Calculated properties

Formula; Space group; Theory; Real part of the dielectric function at 633 nm; Imaginary permittivity ε″ at 633 nm
Zr2Ti5Ni2Zn; P4/mbm; r2SCAN; -1.3; 24